{"compound": "Ag₇Cd", "space_group": "Fmmm, no. 69", "method": "HSE06", "conventional cell volume [Å³]": 577.2, "number of atoms in the cell": 32, "volume per atom [Å³]": 18.04}
{"compound": "alpha-As₂Te₃", "space_group": "C2/m, no. 12", "method": "r²SCAN+D3(BJ)", "conventional cell volume [Å³]": 580.1, "number of atoms in the cell": 20}
{"compound": "farringtonite Mg₃(PO₄)₂", "space_group": "P2₁/c, no. 14", "method": "rVV10", "conventional cell volume (26 atoms) [Å³]": 324.0}
{"compound": "CaZn₂Al₂", "space_group": "P4/nmm, no. 129", "method": "r²SCAN+D3(BJ)", "conventional cell volume [Å³]": 188.1, "number of atoms in the cell": 10}
{"compound": "BaNb₂O₃(PO₄)₂", "space_group": "Cm, no. 8", "method": "r²SCAN", "conventional cell volume [Å³]": 468.2, "number of atoms in the cell": 32}
{"compound": "PbI", "space_group": "P3̄m1, no. 164", "method": "rev-vdW-DF2", "conventional cell volume (Z = 2) [Å³]": 152.5, "volume per atom [Å³]": 38.12}
{"compound": "CrCoB₂", "space_group": "Pmn2₁, no. 31", "method": "SevenNet-l3i5 (machine-learned potential)", "conventional cell volume (Z = 2) [Å³]": 65.63}
{"compound": "HfTi₂PdNi₃As₄", "space_group": "Pm, no. 6", "method": "PBEsol", "conventional cell volume (11 atoms) [Å³]": 167.4}
{"compound": "Cs₂TaSBr₅", "space_group": "I4mm, no. 107", "method": "r²SCAN", "conventional cell volume [Å³]": 633.5, "number of atoms in the cell": 18, "volume per atom [Å³]": 35.20}
{"compound": "GeSi₄O₂S₄", "space_group": "I4̄m2, no. 119", "method": "r²SCAN", "conventional cell volume (22 atoms) [Å³]": 502.9}
{"compound": "TiMnSi", "space_group": "P6̄2m, no. 189", "method": "r²SCAN", "conventional cell volume [Å³]": 128.5, "number of formula units Z": 3, "volume per atom [Å³]": 14.28}
{"compound": "HfTi5N5", "space_group": "C2/m", "method": "r²SCAN", "conventional cell volume (22 atoms) [Å³]": 236.9}
{"compound": "Zn₂SeTe", "space_group": "I4̄2d, no. 122", "method": "PET-OMat-S+D3(BJ) (machine-learned potential)", "conventional cell volume (16 atoms) [Å³]": 405.1}
{"compound": "ThOBr₂", "space_group": "R3m, no. 160", "method": "r²SCAN+rVV10", "conventional cell volume (hexagonal axes) [Å³]": 301.1, "number of formula units Z": 3}
{"compound": "MgZn₃S₄", "space_group": "Pm, no. 6", "method": "HSE06", "conventional cell volume [Å³]": 165.2, "number of formula units Z": 1}
{"compound": "MgAg₂SbS₄", "space_group": "I4̄2m, no. 121", "method": "PBEsol", "conventional cell volume [Å³]": 381.0, "number of formula units Z": 2, "volume per atom [Å³]": 23.81}
{"compound": "Mg₂NiAg", "space_group": "P4/mmm, no. 123", "method": "PBEsol", "conventional cell volume [Å³]": 62.64, "number of formula units Z": 1, "volume per atom [Å³]": 15.66}
{"compound": "CaBiO₂Cl", "space_group": "P4mm, no. 99", "method": "r²SCAN+rVV10", "conventional cell volume (Z = 1) [Å³]": 104.3, "volume per atom [Å³]": 20.86}
{"compound": "PbCd3S4", "space_group": "Cm", "method": "PBEsol", "conventional cell volume [Å³]": 402.5, "number of formula units Z": 2, "volume per atom [Å³]": 25.15}
{"compound": "HgPt₃Te₂", "space_group": "R3̄m, no. 166", "method": "r²SCAN+rVV10", "conventional cell volume (hexagonal axes) [Å³]": 462.8, "number of atoms in the cell": 18}
{"compound": "MgZrS₂", "space_group": "P4/mmm, no. 123", "method": "r²SCAN", "conventional cell volume (4 atoms) [Å³]": 72.16, "volume per atom [Å³]": 18.04}
{"compound": "Sc4Ag3Ga", "space_group": "P4/mmm", "method": "PBEsol", "conventional cell volume [Å³]": 152.5, "number of formula units Z": 1}
{"compound": "YHfIr2", "space_group": "P4/mmm", "method": "MACE-MPA-0 (machine-learned potential)", "conventional cell volume [Å³]": 76.03, "number of atoms in the cell": 4}
{"compound": "Sr4ZnGa3", "space_group": "Pmm2", "method": "r²SCAN", "conventional cell volume [Å³]": 249.2, "number of formula units Z": 1}
{"compound": "MoO₂", "space_group": "Pa3̄, no. 205", "method": "PBEsol", "conventional cell volume (12 atoms) [Å³]": 122.7}
{"compound": "RbNaS", "space_group": "P4/nmm, no. 129", "method": "PBE", "conventional cell volume [Å³]": 171.5, "number of formula units Z": 2, "volume per atom [Å³]": 28.58}
{"compound": "Sr₂Sn₄Sb₃As", "space_group": "Cm, no. 8", "method": "AM05", "conventional cell volume [Å³]": 620.1, "number of formula units Z": 2, "volume per atom [Å³]": 31.00}
{"compound": "BaEuIr₂Ge₆", "space_group": "Amm2, no. 38", "method": "optPBE-vdW", "conventional cell volume (20 atoms) [Å³]": 424.0}
{"compound": "Cu₂SiSe₃", "space_group": "Imm2, no. 44", "method": "HSEsol", "conventional cell volume [Å³]": 243.5, "number of formula units Z": 2}
{"compound": "Ta₆RhAu", "space_group": "Pm3̄, no. 200", "method": "r²SCAN", "conventional cell volume (Z = 1) [Å³]": 138.5}
{"compound": "berndtite (SnS₂)", "space_group": "P3̄m1, no. 164", "method": "r²SCAN+rVV10", "conventional cell volume (Z = 1) [Å³]": 69.24}
{"compound": "BaZn₃Ga", "space_group": "I4mm, no. 107", "method": "r²SCAN", "conventional cell volume [Å³]": 219.1, "number of atoms in the cell": 10, "volume per atom [Å³]": 21.91}